DFT results

Sc-Hf-Co compound ScHf₄Co₅ (P4/mmm, no. 123) by r2SCAN+SOC => orbital magnetic moment of scandium with spins along the a axis -0.006 μB